Computed values

formula & space group & method & remark & formation energy referenced to the R3 phases of Zn$_3$InAlSe$_6$ and Zn$_3$InAlS$_6$ [meV per atom] \\
\hline
Zn$_3$InAlSe$_5$S & R3, rhombohedral & CAM-B3LYP & doubtful: it includes the strain energy of another functional's geometry & 6.906 \\